compound; space group; functional; result
Bi3Sb3WO12; R3, No. 146; r2SCAN meta-GGA; unit cell volume (hexagonal axes, Z = 3) 904.2 Å³
WSc2N2O2; P-6m2, No. 187; MACE-MPA-0 (machine-learned potential); "cell volume 87.28 Å³; number of atoms in the cell 7; volume per atom 12.47 Å³"
IrCoPt2O6; Cmmm; PBE+U; unit cell volume (20 atoms) 229.8 Å³
MnCoAc2O6; P6_3mc, No. 186; r²SCAN+U; cell volume V (20 atoms) 250.6 Å³